Computed values

## monoclinic K2GaScO4 [P2/m]
MACE-MPA-0 (machine-learned potential) results
incompressibility: 100 GPa

## monoclinic Zn3Al2 [P2_1/m]
r2SCAN results
C46: 2.3 GPa

## La3Ni3Al [Cmcm]
r2SCAN results
ε2^inter(0.5 eV): 97
ε2^inter(0.75 eV): 68
ε2^inter(1 eV): 49
ε2^inter(1.25 eV): 33
ε2^inter(1.5 eV): 25
ε2^inter(2 eV): 21

## Ag2Al2TeSe3 [C2]
r2SCAN+rVV10 results
electron effective mass for density of states calculations: 0.16 m_e
electron effective density of states (Nc) at 300 K: 1.6e+18 per cm³
ΔE to next CB: 0.93 eV
effective hole mass: 0.88 m_e
mdh*: 1.1 m_e
VB effective density of states at 300 K: 2.7e+19 per cm³